Calculated properties

## InCuSi2O6 (R3, no. 146)
r2SCAN results
me*: 0.37 m₀

## ZnNaAs (P4/nmm, no. 129)
r2SCAN results
me*: 0.25 m₀

## CsHS2O7 (P-1, no. 2)
r2SCAN results
me*: 0.60 m₀

## α-lithium aluminate
r2SCAN results
me*: 0.54 m₀

## AcCsS2 (R-3m, no. 166)
r²SCAN+rVV10 results
me*: 0.54 m₀

## Zn3MgSTe3 (Amm2, no. 38), +1% strain applied along the [100] axis
r2SCAN results
me*: 0.15 m₀

## SnGeSi6 (I-4), 1 + 1 superlattice
SCAN results
me*: 0.27 m₀

## paraelectric hexagonal GaYO3
r2SCAN results
me*: 0.38 m₀

## PdCs4As2S8 (P-1, no. 2)
r²SCAN+rVV10 results
me*: 4.50 m₀

## Ga2AlPSe3 (Cm), on the lattice of Ga2AlAsSe3
r2SCAN results
me*: 0.15 m₀

## C30H40S2 (P-1, no. 2)
r²SCAN+rVV10 results
me*: 2.00 m₀

## CaZrS3O12 (R3c, no. 161)
r2SCAN results
me*: 4.90 m₀

## C10H4Br4N2 (Cc, no. 9), at 4 GPa
r²SCAN+D3(BJ) results
me*: 2.23 m₀

## CaTiO3 (calcium titanate) (Imma, no. 74)
r2SCAN results
me*: 0.83 m₀

## Na3PS4 (sodium thiophosphate) (Pmn2_1, no. 31), same cell size and shape as Na3PSe4
PBEsol results
me*: 0.42 m₀

## Mg2CaTe3 (Cmcm, no. 63)
r2SCAN results
me*: 0.55 m₀

## Bi2WO6 (bismuth tungstate) (Aea2, no. 41), -1% isotropic strain within the (100) plane
HSE06 results
remark: doubtful
me*: 1.91 m₀

## MnKCsF4 (I4mm, no. 107)
r²SCAN+U results
me*: 0.51 m₀

## HoLi2CsI6 (R-3, no. 148)
r²SCAN+rVV10 results
me*: 2.00 m₀

## Be2Cd3Se5 (Imm2, no. 44)
SG4 results
me*: 0.13 m₀

## NbNaS3 (Amm2, no. 38)
r2SCAN results
me*: 0.47 m₀

## Mo2MgCaN6 (P1, no. 1), +2% isotropic strain within the (010) plane
r2SCAN results
me*: 0.84 m₀

## Na3Cs2Br5 (C2/m, no. 12)
PBEsol results
me*: 0.34 m₀

## GaTl2LiI4 (P2/m, no. 10)
r²SCAN+rVV10 results
me*: 0.33 m₀

## Sc2Si4O11 (P-1, no. 2)
HSE06+D3(BJ) results
me*: 1.15 m₀

## SrAs2S6 (P-31m)
r2SCAN results
me*: 0.48 m₀

## Sr2La2CuMnO8 (C2/m)
r²SCAN+U results
me*: 0.83 m₀

## RhKCs2Cl6 (Fm-3m, no. 225)
PBEsol results
me*: 0.83 m₀

## PaCo2Tl3O6 (C2/m, no. 12)
r²SCAN+U results
me*: 0.49 m₀

## NpScLi2Cl8 (P2/m, no. 10)
r²SCAN+rVV10 results
me*: 1.80 m₀

## V2CrNa3S6 (C2/m, no. 12)
r2SCAN results
me*: 1.30 m₀

## TiZrRb4As4 (I222, no. 23)
PBEsol results
me*: 1.38 m₀